DFT results

| Compound | Space group | System | Method | Remark | Result |
|---|---|---|---|---|---|
| monoclinic CuAgBr4 | No. 15 | - | r2SCAN+rVV10 shifted to the HSE06 gap | - | n(0) 3.72; electronic contribution to the dielectric constant 13.8; long-wavelength Δn 3.380; birefringence Δn at 589 nm 1.043; threshold energy for direct absorption of 1 per micrometer 1.10 eV; calculated absorption onset energy minus bandgap 0.11 eV |
| tetragonal AgRbTe | No. 129 | - | DFT (PBEsol) | - | ΔHf -0.58 eV atom⁻¹ |
| CuAlF5 | C2/c | - | r2SCAN+U+rVV10 | without LO-TO splitting | highest Γ-point phonon frequency 662 cm^-1 |
| Sr2Ag2Ga | C2/c | (010) surface, 12.1 Å film | DFT (PBEsol) | - | surface formation energy 0.72 J/m^2 |
| orthorhombic BiSnCa4H | No. 63 | - | r2SCAN+rVV10 | - | principal component of the electric field gradient at the tin site -4.87 ×10²¹ V/m²; Sn quadrupolar asymmetry parameter ηQ 0.67; principal component of the electric field gradient at the bismuth site 4.72 ×10²¹ V/m²; Bi quadrupolar asymmetry parameter ηQ 0.87; magnitude of the Bi quadrupole coupling constant 48.1 MHz; highest nuclear quadrupole resonance frequency of bismuth 7.50 MHz |
| orthorhombic PbRu2Ce2 | No. 65 | - | r2SCAN meta-GGA | - | Fermi-level density of states 0.70 per eV per atom |
| tetragonal Al4YSr | No. 119 | - | r2SCAN meta-GGA | - | lowest ω_opt(Γ) (< 0 if imaginary) 100.6 cm^-1 |
| orthorhombic Mn2SiB2 | No. 65 | - | r2SCAN meta-GGA | - | CIELAB lightness L* 76; CIE a* -1; b* 6; colour coordinate C* (CIELAB) 6 |
| trigonal Mo7NbC4 | No. 156 | - | HSE06 hybrid DFT | - | atomic volume 12.4 Å³ per atom |
| LiAg2IrF8 | P2/m | - | r2SCAN+rVV10 | - | principal component of the electric field gradient at the lithium site -0.34 ×10²¹ V/m²; Li quadrupolar asymmetry parameter ηQ 0.13; magnitude of the Li quadrupole coupling constant 0.328 MHz; highest nuclear quadrupole resonance frequency of lithium 0.165 MHz; Ag quadrupolar asymmetry parameter ηQ 0.90 |
| Heusler Ru2VSi | - | at 10 GPa | LAK | not the ground state | net magnetization 0.25 μB per atom |
| SrZr4(PO4)6 | R-3 | electrons | r2SCAN + spin-orbit coupling | The electrons are so heavy that they may hop rather than move in bands, which the calculation assumes | (S²σ/τ)_max at T = 300 K 3.0 ×10¹⁰ W/(m K² s); (S²σ/τ)_max at T = 600 K 2.9 ×10¹⁰ W/(m K² s); (S²σ/τ)_max at T = 900 K 3.1 ×10¹⁰ W/(m K² s) |